{"compound": "Sc₂SbP", "space_group": "R-3m, #166", "method": "DFT (r2SCAN)", "volume of the unit cell (hexagonal axes, 12 atoms) [Å³]": 262.4}
{"compound": "lutetium silver oxide Lu₃AgO₆", "space_group": "P2/m, #10", "method": "DFT (PBEsol)", "volume of the unit cell (Z = 1) [Å³]": 126.9}
{"compound": "GeNbAsO₆", "space_group": "P312, #149", "method": "SCAN", "volume of the unit cell [Å³]": 110.1, "number of formula units Z": 1}
{"compound": "cadmium indium tin oxide CdIn₂SnO₆", "space_group": "P-6m2, #187", "method": "DFT (PBEsol)", "volume of the unit cell [Å³]": 138.0, "number of atoms in the cell": 10}
{"compound": "Sn₃SbTe₄", "space_group": "I4/mmm, #139", "method": "r2SCAN+rVV10", "volume of the unit cell [Å³]": 503.0, "number of formula units Z": 2, "volume per atom [Å³]": 31.44}
{"compound": "HgGeSe₂", "space_group": "P-6m2, #187", "method": "rVV10", "volume of the unit cell (8 atoms) [Å³]": 259.6}
{"compound": "GeTiO₄", "space_group": "Cmmm, #65", "method": "DFT (PBE)", "volume of the unit cell [Å³]": 123.2, "number of atoms in the cell": 12, "volume per atom [Å³]": 10.27}
{"compound": "lead(II) sulfide", "space_group": "R3m, #160", "method": "DFT (PBEsol)", "volume of the unit cell (hexagonal axes, Z = 9) [Å³]": 551.2, "volume per atom [Å³]": 30.62}
{"compound": "RuCoNiGe6", "space_group": "Imm2", "method": "SevenNet-l3i5 (machine-learned potential)", "volume of the unit cell (Z = 2) [Å³]": 284.0}
{"compound": "CaMnPH", "space_group": "P6₃mc, #186", "method": "DFT (r2SCAN)", "remark": "not the ground state; doubtful: it relaxed to a cell whose proportions differ from the given one's by over 8%", "volume of the unit cell [Å³]": 143.5, "number of atoms in the cell": 8}
{"compound": "4H hexagonal silver", "method": "PET-MAD-S 1.6 (machine-learned potential)", "volume of the unit cell (4 atoms) [Å³]": 69.84}
{"compound": "CaMgC₂N₄", "space_group": "P2/m, #10", "method": "vdW-DF3-opt1", "volume of the unit cell [Å³]": 98.95, "number of atoms in the cell": 8, "volume per atom [Å³]": 12.37}